DFT results

| Formula | Space group | Case | Method | Remark | Result |
|---|---|---|---|---|---|
| ZrCoBi (100) [F-43m] on PbZrO3 (001) [Pbam] | - | - | r²SCAN+rVV10 | - | work of separation W_sep 1.85 J m-2; shortest nearest-neighbour distance across the interface 1.87 Å; interface dipole 0.473 eV |
| V5RhIr4 | P4/mmm | - | DFT-r2SCAN | - | plasma frequency ωp 5.99 eV; Fermi velocity vF (rms) 4.64 ×10⁵ m/s; ρλ 6.89 ×10⁻¹⁶ Ω m²; ħω_p,min 4.98 eV; maximum plasma frequency 6.44 eV; electrical resistivity times electron mean free path (ρ·λ) for transport along the best axis 5.82 ×10⁻¹⁶ Ω m² |
| ScTaN2O | Fmm2, No. 42 | - | B3PW91 | - | computed bandgap energy 2.9 eV |
| WBe12 | I4/mmm, No. 139 | (110)-oriented surface, top layer 2 Be, then 2 Be and WBe2 | DFT-r2SCAN | - | vacuum work function 4.5 eV |
| Cs3Fe2F9 | P6_3/mmc, No. 194 | - | r²SCAN+U | - | Weiss constant θ 9.1 K |
| RhGa/CdS (0001) stack | - | - | r²SCAN with HSE06 band edges | this method failed its lab check | Schottky barrier to the conduction band 0.42 eV; Schottky barrier to the valence band 1.75 eV |
| Co3NiSi8 | Pm-3m, No. 221 | +3% isotropic strain within the (110) plane | HISS | - | near-Fermi-level density of states (DOS, window half-width ≈ 0.4 eV) 0.227 states/eV per atom; total energy per atom referenced to zero strain 17.49 meV atom⁻¹; avg. in-plane stress (+ = tension) 7.682 GPa |
| CrMnRuSb | F-43m, No. 216 | - | DFT-r2SCAN | - | ⟨q_Bader⟩(Cr) 0.53 e; ⟨q_Bader⟩(Mn) 0.56 e; ⟨q_Bader⟩(Ru) -0.85 e; ⟨q_Bader⟩(Sb) -0.24 e |
| LiPb2BiSe4 | P2/m | - | r²SCAN+rVV10 | - | convex hull distance ΔE_hull 29 meV atom⁻¹; E_coh 3.37 eV per atom; ρ_calc 7.43 g cm⁻³; spin-orbit-corrected formation energy per atom -0.639 eV per atom |
| Gd2Zn6Ge3 | P-62m, No. 189 | - | DFT-r2SCAN | - | largest atomic magnetic moment 7.10 Bohr magnetons; μ_0M_s 0.00 T; modulus of the electron spin polarization P(EF) 0.00 %; energy change from FM to the most stable non-FM ordering -12 meV per magnetic atom |
| Dy2O2Te (101) [I4/mmm]/GaSe (0001) [P6_3/mmc] interface | - | - | r²SCAN+rVV10 with HSE06 band edges | 4f levels left out | Ev(film) - Ev(substrate) 1.52 eV; Ec(film) - Ec(substrate) 1.39 eV |
| Ti4P3 | I-43d, No. 220 | - | DFT-r2SCAN | - | superconducting energy gap 0.64 meV; relative spread of the superconducting gap 28 %; superconducting London penetration depth 81 nm; SC coherence length (ξ) 62 nm; electronic heat capacity coefficient renormalised by electron-phonon coupling 15 mJ/(K² mol of formula units); spin-summed density of states at the Fermi energy 0.57 per eV per atom |
| KSnSb | P6_3mc, No. 186 | temperature: 600, bands: hse06, carriers: electrons, doping: 19 | AMSET without the carriers' screening of phonons (r²SCAN's bands fitted to HSE06's, with spin-orbit coupling) | - | Seebeck coefficient calculated with AMSET at 600 K and an electron concentration of 10¹⁹ cm⁻³ -365 μV K⁻¹ |
| RbIn2PuI6 | R3, No. 146 | - | r²SCAN+rVV10 | - | E(VB) − E(VB−1) in the spin channel of the valence-band maximum 0.18 eV |
| WFeSi | F-43m, No. 216 | - | DFT-r2SCAN | - | ρ_calc 10.62 g cm⁻³; energy above the convex hull of competing phases 97 meV atom⁻¹; E_coh 5.93 eV per atom |
| AgBi2S3Cl | P2_1/m, No. 11 | mobile holes (h⁺) | HSE06 + SOC | - | thermopower at 900 K for a doping level of 1e+18 cm⁻³ 730 μV K⁻¹; thermopower at 900 K for a doping level of 1e+19 cm⁻³ 556 μV K⁻¹; thermopower at 900 K for a doping level of 1e+20 cm⁻³ 358 μV K⁻¹; thermopower at 900 K for a doping level of 1e+21 cm⁻³ 160 μV K⁻¹ |
| GaB3Sb4 | Pmm2, No. 25 | - | DFT-PBEsol | - | near-Fermi-level density of states (DOS, window half-width ≈ 0.4 eV) 0.056 states/eV per atom; Γ-point frequency of the computational cell's topmost phonon branch 591.3 cm⁻¹ |
| URu6P4 | P-6m2, No. 187 | - | DFT-r2SCAN | - | interband ε2 at 3 eV 20; interband ε2 at 5 eV 11 |
| Mg2SnSiP4 | I-4 | - | DFT-r2SCAN | - | hole Fröhlich coupling constant 0.467; hole polaron binding energy 23 meV; average longitudinal optical (LO) phonon energy 48 meV |
| SrCu2O2 | I41/amd | +1% uniaxial strain along [001] | DFT-r2SCAN | - | lowest optical-branch frequency at the BZ center (negative for an imaginary mode) 51.88 cm⁻¹; average lattice thermal conductivity at room temperature 3.019 W/m-K; phonon thermal conductivity κph in the plane normal to c at room temperature 2.917 W/m-K; c-axis phonon thermal conductivity κph at room temperature 3.221 W/m-K; Tr(κL)/3 at room temperature with zero isotopic mass variance 3.033 W/m-K |
| C20H22O4 | C2, No. 5 | - | r²SCAN+rVV10 shifted to the HSE06 gap | - | n(0) 1.76; ε_inf 3.09; index of refraction at 589 nm 1.83; long-wavelength refractive-index anisotropy 0.318; double refraction for 589 nm light 0.384; constringence 13 |
| MoCrCo | Imma, No. 74 | - | DFT-r2SCAN | - | largest magnetic moment from the spin density integrated over an atomic sphere 1.35 Bohr magnetons; mean spin-splitting energy over the uppermost 1 eV of the occupied bands 0.114 eV; mean spin splitting ⟨ΔEs⟩ of the empty bands (lowest 1 eV) 0.17 eV; maximum spin polarisation of the current 12 %; energy by which the best altermagnetic configuration is favored over the best non-altermagnetic one 13 meV per magnetic atom |
| NiRh2 | I4/mmm, No. 139 | - | DFT-HSE06 | without LO-TO splitting | highest-frequency Γ mode without LO–TO splitting 268 cm⁻¹ |
| MgNiGe2O6 | C2/c, No. 15 | - | r²SCAN+U | - | average Bader volume of Mg 4.9 Å^3; average Bader volume of Ni 9.0 Å^3; average Bader volume of Ge 7.9 Å^3; average Bader volume of O 14.5 Å^3 |
| Ti4IrAg | P4/mmm, No. 123 | - | MACE-MPA-0 (machine-learned potential) | - | GH 59.88 GPa; Young's modulus E in the Hill approximation 158.0 GPa; c11 240.0 GPa; c12 110.0 GPa; c13 122.5 GPa; c33 154.8 GPa |
| CsOH·3H2O | P21/c | Cs vacancy | DFT-HSE06 | further charges may be stable | (-/0) thermodynamic transition level above the valence band edge 1.12 eV; (-/0) thermodynamic transition level below the conduction band edge 5.39 eV |
| YTiNb2Ge2 | P4mm, No. 99 | - | DFT-PBEsol | doubtful: the cell is unstable against strain in DFT | c11 143.6 GPa; c12 160.2 GPa; c13 70.23 GPa; c33 222.8 GPa; c44 64.37 GPa |
| Ga5Al3Sb4As4 | Amm2 | -3% uniaxial strain along [100] | DFT-r2SCAN | - | lowest optical-branch frequency at the BZ center (negative for an imaginary mode) 50.88 cm⁻¹ |
| Sr5PdAg2 | Pbam, No. 55 | - | DFT-r2SCAN | - | ρλ figure of merit along the worst transport axis 34.2 ×10⁻¹⁶ Ω m² |
| Y5In2O | Pnma, No. 62 | - | DFT-r2SCAN | - | 4d-projected electron count per Y site in the occupied bands 1.9; occupied Y 4d band centre relative to EF -1.68 eV; 5s-projected electron count per In site in the occupied bands 1.2; occupied In 5s band centre relative to EF -5.68 eV; 5p-projected electron count per In site in the occupied bands 2.6; occupied In 5p band centre relative to EF -1.60 eV |
| Ag2AsOF5 | Imm2, No. 44 | +1% isotropic strain within the (001) plane | DFT-PBEsol | - | volume 17 Å³/atom |
| Fe2AlSi | P4/mmm, No. 123 | -3.6% isotropic strain within the (100) plane | DFT-PBEsol | - | lowest optical-branch frequency at the BZ center (negative for an imaginary mode) 232.9 cm⁻¹ |